Calculations on Sc₂Si₂O₇ in No. 92 with DFT-r2SCAN yield a bulk modulus K of 182 GPa. With DFT-r2SCAN, we obtain for Ni₃AuP₈ in No. 148 a principal component of the electric field gradient at the nickel site of -2.14 ×10²¹ V/m², a nickel electric field gradient (EFG) asymmetry parameter of 0.32, a magnitude of CQ(Ni) of 8.38 MHz and a highest-frequency Ni NQR line of 4.26 MHz. With r2SCANh, we obtain for HgIn₂Te₄ in No. 121 a computed direct gap Eg^dir of 1.34 eV. Experiment gives it a band gap of 0.9 eV (defect stannite, single crystal, 300 K, direct, E perpendicular to c, electroreflectance). With BEEF-vdW, we obtain for ScAgGa in P-62m an E_form of -0.35 eV/atom. Calculations on PdPtGe in No. 186 with DFT-r2SCAN yield a Fermi-level DOS including spin-orbit effects of 0.32 per eV per atom. With DFT-r2SCAN, we obtain for U₂Ru₂Sn in No. 127 an optical absorption per unit volume of a small spherical particle in water between 400 and 700 nm of 10 μm²/μm³ and an optical absorption per unit volume of a small spherical particle in water between 700 and 1350 nm of 3.4 μm²/μm³. With r2SCAN+U, we obtain for LaCu₃Co₄O₁₂ in No. 204 a pressure coefficient of the band gap dE_g/dP of 6.9 meV/GPa, a computed derivative of the band gap with respect to ln V of -1.65 eV, a computed dE_g^dir/d ln V of -1.62 eV and a B of 240 GPa. With DFT-r2SCAN, we obtain for Ti₃Si₂ in No. 127 a bare plasma frequency ωpl of 3.49 eV, a r.m.s. Fermi speed of 3.10 ×10⁵ m/s, a ρ·λ of 12.9 ×10⁻¹⁶ Ω m², a min. plasma freq. of 2.99 eV, a maximum plasma frequency of 4.31 eV and a ρλ along the most favorable axis of 8.29 ×10⁻¹⁶ Ω m².